formula	symmetry	system	method	remark	result
NiAsTe	P2₁/c	-	r2SCAN	-	bare conduction-electron plasma energy Ep 4.18 eV; minimum Drude plasma frequency over polarization directions 3.39 eV; lowest volume plasmon energy Ep 6.20 eV; solar-weighted absorptance of an optically thick sample 42 %; T_vis of a 10 nm film 18 %; hyperbolic window width 0.00 eV
fcc Au (111) on an orthorhombic Ag₂O₃ (010) substrate, coincidence cell 2	-	-	r2SCAN+rVV10	-	shortest distance across the interface 2.08 Å; interfacial dipole shift -1.39 eV
Sr₂Cu₃AuGa₄	P4̄m2	-	r2SCAN	-	electron occupation of the 3d subshell per copper atom 9.7; EF-referenced center of mass of the occupied Cu 3d partial DOS -3.14 eV; electron occupation of the 5d subshell per gold atom 9.6; EF-referenced center of mass of the occupied Au 5d partial DOS -5.14 eV; electron occupation of the 4s subshell per gallium atom 1.4; EF-referenced center of mass of the occupied Ga 4s partial DOS -6.17 eV
amorphous O-Al-Hf (25 at.% Al and 12.5 at.% Hf, balance O)	-	Cl replacing O (Cl_{O}), mean over sites	HSE06	this method failed its lab check; a learned potential made the glass; only 2 of 6 sites gave a value	effective correlation energy U_eff at q = 0 -0.21 eV
Tb₇MnI₁₂	R3̄	-	r2SCAN+rVV10	-	formation enthalpy -1.35 eV/atom
Sr₂MnAlSe₅	Cmc2₁	-	r2SCAN+rVV10	-	net magnetic moment μ 0.44 μB per atom
MnAl₂	P6/mmm	-	r2SCAN	not the ground state	mean atomic volume 15.1 Å3/atom
YSc₅N₆	C2/m	-	r2SCAN	-	electron mass in a direction 34° away from the perpendicular to the b–c plane 0.24 m₀; effective electron mass in the b direction 0.24 m₀; me* at 34° from c 0.28 m₀